Simulation summary

formula; space group; method; remark; result
HfSnGe₂O₇; C2, no. 5; r2SCAN; -; max. electronic part of the linear EO coefficient r 1.25 pm/V
ordered Mg₂Ga₀.₅Al₀.₅; Amm2, no. 38; r2SCAN; -; "imaginary part of the interband dielectric function at 3 eV 5.8; imaginary part of the interband dielectric function at 5 eV 1.1"
SbGaSe₂Te; Cm, no. 8; HSE06+D3(BJ); doubtful: it relaxed to a cell whose proportions differ from the given one's by over 8%; calculated electronic band gap 0.0 eV
L21 MgNi₂Sn; -; r2SCAN; -; "wavelength at the reflectance minimum 580 nm; R_min at the reflectivity dip 36 %"